vdW-DF3-opt2 run on C15 CsBi2 finished: volume of the unit cell = 909.1 Å³, number of atoms in the cell = 24
PET-OMat-S (machine-learned potential) run on tetragonal In3AlP4 (indium aluminum phosphide) (I-42m) finished: unit cell volume = 397.5 Å³, number of atoms in the cell = 16, volume per atom = 24.84 Å³
DFT (PBE) run on MgFe2P2 (I4/mmm) finished: unit cell volume = 129.8 Å³, number of formula units Z = 2
SCAN run on rhombohedral SrBi2PbO6 (strontium bismuth lead oxide) (R3) finished: cell volume V (hexagonal axes) = 486.1 Å³, number of formula units Z = 3, volume per atom = 16.20 Å³
EAM (force field) run on cubic ZrPdCu4 intermetallic (F-43m) finished: volume of the conventional unit cell (Z = 4) = 321.6 Å³, volume per atom = 13.40 Å³
PET-OMat-S (machine-learned potential) run on orthorhombic WTiO4 (tungsten titanium oxide) (Imm2) finished: unit cell volume = 226.9 Å³, number of atoms in the cell = 12, volume per atom = 18.91 Å³
r2SCAN meta-GGA run on tetragonal Na4RhO4 (sodium rhodium oxide) (I4/m) finished: unit cell volume (18 atoms) = 236.9 Å³
CHGNet 0.3.0 (machine-learned potential) run on tetragonal Ru (ruthenium) (I4/mmm) finished: unit-cell volume (2 atoms) = 28.35 Å³
HSE06 hybrid DFT run on tetragonal BVO4 (I-4) finished: unit-cell volume (Z = 2) = 175.4 Å³, volume per atom = 14.62 Å³
DFT (PBEsol) run on rock-salt tin monosulfide (Fm-3m) finished: cell volume V = 189.5 Å³, number of atoms in the cell = 8, volume per atom = 23.69 Å³
r2SCAN+rVV10 run on hexagonal RaSrAs2 (radium strontium arsenide) (P6_3/mmc) finished: unit cell volume = 281.0 Å³, number of formula units Z = 2
HSE06 hybrid DFT run on K3VO4 (I-42m) finished: unit-cell volume (16 atoms) = 324.5 Å³, volume per atom = 20.28 Å³
optB88-vdW run on Lu2S3 (C2/c) finished: unit cell volume = 472.5 Å³, number of formula units Z = 4
DFT (PBEsol) run on ZrSi3O8 (P3m1) finished: unit cell volume (Z = 1) = 239.4 Å³
rev-vdW-DF2 run on orthorhombic TaWS4 (tantalum tungsten sulfide) (Pmm2) finished: unit cell volume = 121.4 Å³, number of formula units Z = 1
HSE06 hybrid DFT run on CsTaN2O8 (C2/m) finished: cell volume = 342.9 Å³, number of atoms in the cell = 24
PET-OMat-S (machine-learned potential) run on CaNi2Ge2 (I4/mmm) finished: conventional cell volume (10 atoms) = 167.6 Å³
HSE06 hybrid DFT run on monoclinic Ca5Si2N6 (C2/c) finished: unit cell volume = 736.8 Å³, number of atoms in the cell = 52
PBE+D3 run on trigonal GaAlN2 (gallium aluminum nitride) (P3m1) finished: volume of the conventional unit cell = 44.41 Å³, number of atoms in the cell = 4
N12-SX run on tetragonal Ca2IrH5 (calcium iridium hydride) (I4mm) finished: unit cell volume = 187.5 Å³, number of formula units Z = 2
r2SCAN+rVV10 run on La2BNI2 (Cm) finished: unit cell volume = 346.8 Å³, number of atoms in the cell = 12, volume per atom = 28.90 Å³
rVV10 run on 2H-TaTe2 (P63/mmc) finished: unit-cell volume (6 atoms) = 170.0 Å³, volume per atom = 28.33 Å³
r2SCAN meta-GGA run on triclinic SrAg2SiO3Se (P1) finished: volume of the unit cell (Z = 1) = 137.4 Å³
r2SCAN+rVV10 run on Rb2MgBr2Cl2 (I4/mmm) finished: unit cell volume (Z = 2) = 419.0 Å³